Simulation summary

ScZr2Zn [I-4m2]; LDA; unit cell volume: 152.0 Å³; number of formula units Z: 2; volume per atom: 19.00 Å³
Hf₂ZrTiO₈ (hafnium zirconium titanium oxide) [I-42m]; PBE; unit cell volume: 267.6 Å³; number of formula units Z: 2
BiScNb2O8 [C2]; r2SCAN; unit cell volume (Z = 2): 290.4 Å³
Ta₃P₅ (tantalum phosphide) [Cmcm]; HSE06; unit cell volume (Z = 4): 590.6 Å³; volume per atom: 18.45 Å³